Task: estimate the r²SCAN+U result for Sc6MnO12 (space group R-3).
Answer: energy above hull (E_hull) 111 meV/atom and crystallographic density Dx 4.12 g/cm³

Q: What does DFT (r2SCAN) give for Be2NaK3H8 (space group P-3m1)?
A: The Be quadrupolar coupling constant CQ (absolute value) is 0.296 MHz and the highest NQR transition frequency for Be is 0.148 MHz.

Q: What does DFT (r2SCAN) give for AgAuCu2In8 (space group I4/mmm)?
A: The formation energy per atom is -0.12 eV per atom.

Task: estimate the DFT (r2SCAN) result for MgRh4Ir (space group C2/m).
Answer: V/N 14.2 Å3/atom

Task: estimate the r²SCAN+rVV10 result for C20H40CuN6O8 (space group P-1).
Answer: formation energy per atom -0.38 eV per atom

Task: estimate the hybrid DFT (HSE06) result for RhPtO4 (space group Cmmm).
Answer: largest sphere-integrated Rh moment magnitude 0.45 μB

Q: What does r²SCAN+rVV10 give for BaCa4Te5 (space group C2/m) (at 300 K)?
A: The median mean free path of heat-carrying phonons is 37 nm, the median vg of heat-carrying phonons is 1.9 km/s and the median τph (heat carriers) is 18 ps.

Q: What does DFT (r2SCAN) give for RuCoScSi (space group F-43m)?
A: The computed E_gap is 0.00 eV.

Task: estimate the DFT (r2SCAN) result for the (0001) facet of Mn6YGe6 (space group P6/mmm) (half a layer of Ge termination above Ge).
Answer: vertical relaxation of surface germanium (negative towards the centre of the slab) 0.06 angstrom

Task: estimate the r²SCAN shifted to the HSE06 gap result for CrSn3P6O24 (space group R3).
Answer: n∞ 2.11, optical permittivity ε_opt 4.45, refractive index at 589 nm 2.80, optical anisotropy Δn in the long-wavelength limit 0.056, birefringence (λ = 589 nm) 0.648 and threshold energy for direct absorption of 1 per micrometer 1.66 eV

Q: What does r²SCAN+rVV10 give for Bi2Mg (space group Cmcm)?
A: The average net Bader charge per Mg atom is 1.51 e and the average net Bader charge per Bi atom is -0.76 e.

Task: estimate the DFT (r2SCAN) result for ZnMg3Ba4 (space group P4/mmm).
Answer: volume-specific absorption cross-section σ_abs/V of a small sphere in H₂O (400–700 nm) 30 μm²/μm³ and volume-specific absorption cross-section σ_abs/V of a small sphere in H₂O (700–1350 nm) 10 μm²/μm³

Task: estimate the r²SCAN+rVV10 with HSE06 band edges result for the LiZnP(110) [F-43m]/BAs(110) [F-43m] interface.
Answer: hole barrier from LiZnP into BAs -0.604 eV and electron barrier from BAs into LiZnP -0.506 eV

Task: estimate the DFT (r2SCAN) result for PtCaO3 (space group Cmcm).
Answer: square root of the per-axis mean-square displacement (MSD) of Ca at 298 K 0.073 angstrom, square root of the per-axis mean-square displacement (MSD) of Pt at 298 K 0.050 angstrom and square root of the per-axis mean-square displacement (MSD) of O at 298 K 0.070 angstrom

Q: What does r²SCAN+rVV10 give for CeBaCs2Se4 (space group P2/m)?
A: The energy offset between the first and second valence bands is 0.13 eV.

Task: estimate the HISS result for the (110) facet of Mg2Si3O8 (space group C2/m) (film 9.4 angstroms in thickness).
Answer: E_vac − E_CBM 2.06 eV